Calculated properties

r2SCAN meta-GGA predicts that Pt3Sr2O9 (space group I23) has a molar heat capacity at constant volume at 50 K of 50 J/(mol K), a molar heat capacity at constant volume at 100 K of 112 J/(mol K), a molar heat capacity at constant volume at 200 K of 209 J/(mol K), a molar heat capacity at constant volume at 298 K of 265 J/(mol K), a molar heat capacity at constant volume at 600 K of 323 J/(mol K) and a molar heat capacity at constant volume at 1000 K of 339 J/(mol K).

r2SCAN meta-GGA gives GaLi5S4 (space group P21/m) a 50 K vibrational entropy of 16 J/(mol K), a 100 K vibrational entropy of 63 J/(mol K), a 200 K vibrational entropy of 165 J/(mol K), a 298 K vibrational entropy of 246 J/(mol K), a 600 K vibrational entropy of 407 J/(mol K) and a 1000 K vibrational entropy of 532 J/(mol K).

r2SCAN meta-GGA gives CaTlNa2F8 (space group Pmmm) a hull distance of 57 meV per atom, a crystal binding energy relative to isolated atoms of 3.81 eV atom⁻¹, an electronic DOS g(E_F) of 0.34 per eV per atom, a bare electronic specific heat coefficient γ of 9.5 mJ/(mol K²), a density of 4.69 g/cm^3 and a spin-orbit-corrected formation energy per atom of -2.685 eV atom⁻¹.

r2SCAN meta-GGA predicts that SnPd6Ti3 (space group P-1) has a hull distance of 77 meV per atom, a crystal binding energy relative to isolated atoms of 4.76 eV atom⁻¹, an electronic DOS g(E_F) of 0.57 per eV per atom, a bare electronic specific heat coefficient γ of 13.4 mJ/(mol K²), a density of 9.54 g/cm^3 and a spin-orbit-corrected formation energy per atom of -0.569 eV atom⁻¹.

r2SCAN meta-GGA predicts that Na2PtSe2 (space group Cmc21) has a molar heat capacity at constant volume at 50 K of 46.0 J/(mol K), a molar heat capacity at constant volume at 100 K of 89.0 J/(mol K), a molar heat capacity at constant volume at 200 K of 113.5 J/(mol K), a molar heat capacity at constant volume at 298 K of 119.5 J/(mol K), a molar heat capacity at constant volume at 600 K of 123.5 J/(mol K) and a molar heat capacity at constant volume at 1000 K of 124.0 J/(mol K).

PBEsol+DMFT predicts that VGeO2 (space group R-3m) has a γ of 78.92 mJ/(mol K²).

r2SCAN meta-GGA gives Cu2PdMg8 (space group C2/m) a hull distance of 56 meV per atom, a crystal binding energy relative to isolated atoms of 2.48 eV atom⁻¹, an electronic DOS g(E_F) of 0.33 per eV per atom, a bare electronic specific heat coefficient γ of 8.6 mJ/(mol K²) and a density of 3.48 g/cm^3.

r2SCAN+rVV10 predicts that NbLiCs2S4 (space group P-1) has a molar heat capacity at constant volume at 50 K of 79.2 J/(mol K), a molar heat capacity at constant volume at 100 K of 124.0 J/(mol K), a molar heat capacity at constant volume at 200 K of 164.8 J/(mol K), a molar heat capacity at constant volume at 298 K of 181.6 J/(mol K), a molar heat capacity at constant volume at 600 K of 194.4 J/(mol K) and a molar heat capacity at constant volume at 1000 K of 197.6 J/(mol K).

PBEsol+DMFT gives PbTi4SiN2 (space group P2/m) a γ of 14.816 mJ/(mol K²).

r2SCAN+rVV10 gives C4H8Cl2CoO2 (space group C2/c) a molar heat capacity at constant volume at 50 K of 37 J/(mol K), a molar heat capacity at constant volume at 100 K of 87 J/(mol K), a molar heat capacity at constant volume at 200 K of 138 J/(mol K), a molar heat capacity at constant volume at 298 K of 175 J/(mol K), a molar heat capacity at constant volume at 600 K of 265 J/(mol K) and a molar heat capacity at constant volume at 1000 K of 332 J/(mol K).

r2SCAN meta-GGA gives RhSb3 (space group Im-3) a 50 K vibrational entropy of 14.4 J/(mol K), a 100 K vibrational entropy of 49.2 J/(mol K), a 200 K vibrational entropy of 104.8 J/(mol K), a 298 K vibrational entropy of 142.0 J/(mol K), a 600 K vibrational entropy of 209.6 J/(mol K) and a 1000 K vibrational entropy of 260.4 J/(mol K).

r2SCAN+rVV10 predicts that ferroelectric Sn2P2S6 has a 50 K vibrational entropy of 47 J/(mol K), a 100 K vibrational entropy of 118 J/(mol K), a 200 K vibrational entropy of 231 J/(mol K), a 298 K vibrational entropy of 313 J/(mol K), a 600 K vibrational entropy of 474 J/(mol K) and a 1000 K vibrational entropy of 598 J/(mol K).